First-principles data

compound & space group & functional & λ at the reflectance dip [nm] & reflectivity at the dip wavelength [%] \\
\hline
ordered SrMg₀.₈Zn₀.₂ & P4/mmm & r2SCAN & 690 & 54 \\
La₃Ir₃Sb₄ & I4̄3d & r2SCAN & 610 & 33 \\